First-principles data

Q: What does r²SCAN give for the (0001) surface of Mn3RhSe6 (R3) (ending in Mn over 3 Se and Rh)?
A: The workfunction is 5.75 eV.

Q: What does r2SCAN+rVV10 give for the (110) face of manganese aluminum (MnAl) (Pm3̄m) (10.3 Å thick film)?
A: The workfunction is 4.53 eV.